{"compound": "AlSiP", "space_group": "R3m, No. 160", "method": "PET-OMAD-S (machine-learned potential)", "lowest ω_opt(Γ) (< 0 if imaginary) [cm⁻¹]": 85.34, "average linear thermal expansion coefficient at 300 K [ppm/K]": 3.056, "Grüneisen parameter at 300 K": 0.459, "C_p(300 K) [J/(mol K)]": 61.74, "entropy at 298.15 K [J/(mol K)]": 62.91}
{"compound": "Ba6Au3Bi", "space_group": "P2_1/m, No. 11", "method": "DFT (r2SCAN)", "convex hull distance ΔE_hull [meV atom⁻¹]": 41, "E_coh per atom [eV atom⁻¹]": 3.23, "DOS at E_F [per eV per atom]": 0.59, "unrenormalized Sommerfeld coefficient γ_0 [mJ/(mol K²)]": 13.8, "ρ_calc [g/cc]": 6.27, "DFT+SOC formation energy [eV atom⁻¹]": -0.750}
{"compound": "glassy GeAsS (atomic ratio Ge:As:S = 37:30:33)", "method": "r²SCAN+rVV10", "remark": "a learned potential made the glass", "vibrational entropy S_vib at 300 K [k_B per atom]": 4.07, "zero-point energy [meV atom⁻¹]": 34.5}
{"compound": "Ge3N4", "space_group": "I-43d, No. 220", "method": "DFT (r2SCAN)", "heat capacity C_v at 50 K [J/(mol K)]": 9.8, "heat capacity C_v at 100 K [J/(mol K)]": 38.5, "heat capacity C_v at 200 K [J/(mol K)]": 84.0, "heat capacity C_v at 298 K [J/(mol K)]": 114.1, "heat capacity C_v at 600 K [J/(mol K)]": 153.3, "heat capacity C_v at 1000 K [J/(mol K)]": 165.9}
{"compound": "Y2MgNi2", "space_group": "Cmmm", "method": "DFT (r2SCAN)", "convex hull distance ΔE_hull [meV atom⁻¹]": 0.0, "E_coh per atom [eV atom⁻¹]": 4.19, "DOS at E_F [per eV per atom]": 0.69, "unrenormalized Sommerfeld coefficient γ_0 [mJ/(mol K²)]": 8.20, "ρ_calc [g/cc]": 5.09}
{"compound": "TlTaS2", "space_group": "P6_3/mmc, No. 194", "method": "r²SCAN+rVV10", "convex hull distance ΔE_hull [meV atom⁻¹]": 0.0, "E_coh per atom [eV atom⁻¹]": 5.24, "DOS at E_F [per eV per atom]": 0.38, "unrenormalized Sommerfeld coefficient γ_0 [mJ/(mol K²)]": 3.60, "ρ_calc [g/cc]": 9.13, "DFT+SOC formation energy [eV atom⁻¹]": -0.999}
{"compound": "AgZn2Ga", "space_group": "R3m", "method": "DFT (r2SCAN)", "convex hull distance ΔE_hull [meV atom⁻¹]": 67, "E_coh per atom [eV atom⁻¹]": 2.13, "DOS at E_F [per eV per atom]": 0.28, "unrenormalized Sommerfeld coefficient γ_0 [mJ/(mol K²)]": 2.64, "ρ_calc [g/cc]": 8.09}
{"compound": "Pb7Sb2F20", "space_group": "C2/m, No. 12", "method": "a learned potential, harmonic, on a structure that the potential relaxed and DFT didn't", "edge ratio ν_high/ν_low of the lowest-lying vibrational band gap predicted by an ML potential (1 for a gapless spectrum)": 1.08, "vibrational zero-point energy calculated with a machine learning force field [meV atom⁻¹]": 33.8, "MLIP vibrational entropy S_vib at 298 K [J/(mol K)]": 1030}
{"compound": "Ba2Pt4GeAs3", "space_group": "P-4m2, No. 115", "method": "DFT (r2SCAN)", "convex hull distance ΔE_hull [meV atom⁻¹]": 90, "E_coh per atom [eV atom⁻¹]": 4.75, "DOS at E_F [per eV per atom]": 0.55, "unrenormalized Sommerfeld coefficient γ_0 [mJ/(mol K²)]": 12.9, "ρ_calc [g/cc]": 10.68, "DFT+SOC formation energy [eV atom⁻¹]": -0.802}
{"compound": "LaMn2SiN", "space_group": "Cmcm, No. 63", "method": "DFT (r2SCAN)", "vibrational entropy at 50 K [J/(mol K)]": 8.0, "vibrational entropy at 100 K [J/(mol K)]": 34.5, "vibrational entropy at 200 K [J/(mol K)]": 88.5, "vibrational entropy at 298 K [J/(mol K)]": 129.5, "vibrational entropy at 600 K [J/(mol K)]": 210.5, "vibrational entropy at 1000 K [J/(mol K)]": 273.0}
{"compound": "Ba2BN2F", "space_group": "Pnma", "method": "DFT (r2SCAN)", "vibrational entropy at 50 K [J/(mol K)]": 21.0, "vibrational entropy at 100 K [J/(mol K)]": 60.0, "vibrational entropy at 200 K [J/(mol K)]": 124.2, "vibrational entropy at 298 K [J/(mol K)]": 169.2, "vibrational entropy at 600 K [J/(mol K)]": 259.2, "vibrational entropy at 1000 K [J/(mol K)]": 330.6}
{"compound": "C8H8Br2CoN4", "space_group": "I4_122, No. 98", "method": "r²SCAN+rVV10", "heat capacity C_v at 50 K [J/(mol K)]": 67, "heat capacity C_v at 100 K [J/(mol K)]": 126, "heat capacity C_v at 200 K [J/(mol K)]": 189, "heat capacity C_v at 298 K [J/(mol K)]": 242, "heat capacity C_v at 600 K [J/(mol K)]": 375, "heat capacity C_v at 1000 K [J/(mol K)]": 460}
{"compound": "Hf6VSb2", "space_group": "P-62m", "method": "PBEsol+DMFT", "Sommerfeld coefficient γ [mJ/(mol K²)]": 19.116}
{"compound": "WPd6Zn", "space_group": "P4/mmm, No. 123", "method": "DFT (r2SCAN)", "convex hull distance ΔE_hull [meV atom⁻¹]": 16, "E_coh per atom [eV atom⁻¹]": 4.48, "DOS at E_F [per eV per atom]": 0.34, "unrenormalized Sommerfeld coefficient γ_0 [mJ/(mol K²)]": 6.32, "ρ_calc [g/cc]": 12.55, "DFT+SOC formation energy [eV atom⁻¹]": -0.219}
{"compound": "MoPt", "space_group": "P4/mmm", "method": "PBEsol+DMFT", "Sommerfeld coefficient γ [mJ/(mol K²)]": 5.118}
{"compound": "Ti5Se4", "space_group": "I4/m, No. 87", "method": "DFT (r2SCAN)", "convex hull distance ΔE_hull [meV atom⁻¹]": 0.0, "E_coh per atom [eV atom⁻¹]": 4.90, "DOS at E_F [per eV per atom]": 0.48, "unrenormalized Sommerfeld coefficient γ_0 [mJ/(mol K²)]": 10.17, "ρ_calc [g/cc]": 5.55}
{"compound": "Ba4N2Cl", "space_group": "R-3m, No. 166", "method": "r²SCAN+rVV10", "convex hull distance ΔE_hull [meV atom⁻¹]": 1, "E_coh per atom [eV atom⁻¹]": 4.05, "DOS at E_F [per eV per atom]": 0.30, "unrenormalized Sommerfeld coefficient γ_0 [mJ/(mol K²)]": 5.04, "ρ_calc [g/cc]": 4.77}
{"compound": "V7Ir", "space_group": "I4/mmm, No. 139", "method": "PBEsol+DMFT", "Sommerfeld coefficient γ [mJ/(mol K²)]": 21.936}
{"compound": "RbEuZnS3", "space_group": "Cmcm, No. 63", "method": "r²SCAN+rVV10", "convex hull distance ΔE_hull [meV atom⁻¹]": 38, "E_coh per atom [eV atom⁻¹]": 3.91, "DOS at E_F [per eV per atom]": 0.41, "unrenormalized Sommerfeld coefficient γ_0 [mJ/(mol K²)]": 5.76, "ρ_calc [g/cc]": 4.22}
{"compound": "Ag3Al4", "space_group": "I4mm, No. 107", "method": "DFT (r2SCAN)", "convex hull distance ΔE_hull [meV atom⁻¹]": 28, "E_coh per atom [eV atom⁻¹]": 3.29, "DOS at E_F [per eV per atom]": 0.30, "unrenormalized Sommerfeld coefficient γ_0 [mJ/(mol K²)]": 5.04, "ρ_calc [g/cc]": 6.25}
{"compound": "Ti8Si", "space_group": "I4/mmm, No. 139", "method": "DFT (r2SCAN)", "convex hull distance ΔE_hull [meV atom⁻¹]": 78, "E_coh per atom [eV atom⁻¹]": 4.84, "DOS at E_F [per eV per atom]": 1.28, "unrenormalized Sommerfeld coefficient γ_0 [mJ/(mol K²)]": 27.09, "ρ_calc [g/cc]": 4.61}
{"compound": "MnCo3Ge2", "space_group": "P-3m1, No. 164", "method": "r²SCAN, harmonic", "edge wavenumber ratio ν_high/ν_low for the first gap in the r2SCAN lattice vibration spectrum (1 in the absence of a gap)": 1, "zero-point energy E_ZP from r2SCAN phonons [meV atom⁻¹]": 37.5, "vibrational entropy S_vib at 298 K (r2SCAN) [J/(mol K)]": 168.0}
{"compound": "Li3Sc(BO3)2", "space_group": "P2_1/c, No. 14", "method": "DFT (r2SCAN)", "vibrational entropy at 50 K [J/(mol K)]": 5, "vibrational entropy at 100 K [J/(mol K)]": 29, "vibrational entropy at 200 K [J/(mol K)]": 98, "vibrational entropy at 298 K [J/(mol K)]": 164, "vibrational entropy at 600 K [J/(mol K)]": 323, "vibrational entropy at 1000 K [J/(mol K)]": 462}
{"compound": "Ag6Ga", "space_group": "R-3m, No. 166", "method": "DFT (r2SCAN)", "convex hull distance ΔE_hull [meV atom⁻¹]": 41, "E_coh per atom [eV atom⁻¹]": 2.83, "DOS at E_F [per eV per atom]": 0.27, "unrenormalized Sommerfeld coefficient γ_0 [mJ/(mol K²)]": 4.55, "ρ_calc [g/cc]": 9.92}
{"compound": "Hf6IrSn", "space_group": "R-3, No. 148", "method": "DFT (r2SCAN)", "convex hull distance ΔE_hull [meV atom⁻¹]": 93, "E_coh per atom [eV atom⁻¹]": 6.43, "DOS at E_F [per eV per atom]": 0.57, "unrenormalized Sommerfeld coefficient γ_0 [mJ/(mol K²)]": 10.80, "ρ_calc [g/cc]": 13.74, "DFT+SOC formation energy [eV atom⁻¹]": -0.369}
{"compound": "RuRh5", "space_group": "Cmmm, No. 65", "method": "DFT (r2SCAN)", "convex hull distance ΔE_hull [meV atom⁻¹]": 13, "E_coh per atom [eV atom⁻¹]": 5.57, "DOS at E_F [per eV per atom]": 1.10, "unrenormalized Sommerfeld coefficient γ_0 [mJ/(mol K²)]": 15.60, "ρ_calc [g/cc]": 12.46}
{"compound": "MgPd4In3", "space_group": "I4/mmm, No. 139", "method": "DFT (r2SCAN)", "convex hull distance ΔE_hull [meV atom⁻¹]": 2, "E_coh per atom [eV atom⁻¹]": 3.80, "DOS at E_F [per eV per atom]": 0.31, "unrenormalized Sommerfeld coefficient γ_0 [mJ/(mol K²)]": 5.84, "ρ_calc [g/cc]": 9.67}
{"compound": "TiNi", "space_group": "Fd-3m", "method": "a learned potential, quasi-harmonic to first order, at constant pressure, without any electrons' part, on a structure that the potential relaxed and DFT didn't", "constant-pressure heat capacity at 300 K from a machine-learning potential [J/(mol K)]": 46.6, "measured": "TiNi (phase not stated): heat capacity 46.75 J/(mol K) (298 K)"}
{"compound": "SrMn4Cm3O12", "space_group": "Pm, No. 6", "method": "r²SCAN+U", "convex hull distance ΔE_hull [meV atom⁻¹]": 3, "DOS at E_F [per eV per atom]": 0.10, "unrenormalized Sommerfeld coefficient γ_0 [×10⁻⁴ k_B/K per atom]": 0.28, "ρ_calc [g/cc]": 8.89, "M_tot [μB per formula unit]": 6, "DFT+SOC formation energy [eV atom⁻¹]": -2.794}
{"compound": "EuUO4", "space_group": "R-3m, No. 166", "method": "DFT (r2SCAN)", "convex hull distance ΔE_hull [meV atom⁻¹]": 0.0, "E_coh per atom [eV atom⁻¹]": 6.73, "DOS at E_F [per eV per atom]": 0.78, "unrenormalized Sommerfeld coefficient γ_0 [mJ/(mol K²)]": 10.98, "ρ_calc [g/cc]": 9.48, "DFT+SOC formation energy [eV atom⁻¹]": -3.597}
{"compound": "Ta6MnIn", "space_group": "Pm-3, No. 200", "method": "DFT (r2SCAN)", "convex hull distance ΔE_hull [meV atom⁻¹]": 67, "E_coh per atom [eV atom⁻¹]": 6.64, "DOS at E_F [per eV per atom]": 0.62, "unrenormalized Sommerfeld coefficient γ_0 [mJ/(mol K²)]": 11.60, "ρ_calc [g/cc]": 14.63, "DFT+SOC formation energy [eV atom⁻¹]": 0.027}
{"compound": "YBi2O4I", "space_group": "P4/mmm", "method": "DFT (r2SCAN)", "heat capacity C_v at 50 K [J/(mol K)]": 52.0, "heat capacity C_v at 100 K [J/(mol K)]": 96.0, "heat capacity C_v at 200 K [J/(mol K)]": 148.8, "heat capacity C_v at 298 K [J/(mol K)]": 172.0, "heat capacity C_v at 600 K [J/(mol K)]": 192.0, "heat capacity C_v at 1000 K [J/(mol K)]": 196.8}